Calculated properties

We ran r2SCAN+rVV10 with independent particles and HSE06's gap, where absorption reaches 1 per μm on monoclinic Ba6BiB3S12 (P21/c) (lattice parameters and atomic positions from r2SCAN+rVV10) and found that its calculated opt. band gap is 3.52 eV.